At the r²SCAN+DMFT on the frontier bands at 600 K level, Mg4VO5 in R-3m (bands: r2scan, kelvin: 600) shows a single-axis instantaneous local moment (frontier-band DMFT) of 2.97 μ_B.